formula, symmetry, system, method, highest power factor over relaxation time (300 K) [×10¹⁰ W/(m K² s)], highest power factor over relaxation time (600 K) [×10¹⁰ W/(m K² s)], highest power factor over relaxation time (900 K) [×10¹⁰ W/(m K² s)]
orthorhombic BaYAgSe3, Cmcm, n-type conduction, r2SCAN+SOC, 4.1, 12, 21